Computed values

r2SCAN with HSE06 band edges run on tetragonal strontium gallium tantalate in I4/m, Ta vacancy finished: unpaired electrons (charge +2) = 1, unpaired electrons (charge +1) = 0.00, unpaired electrons (charge 0) = 1, unpaired electrons (charge -1) = 0.00, unpaired electrons (charge -4) = 1, unpaired electrons (charge -5) = 0.00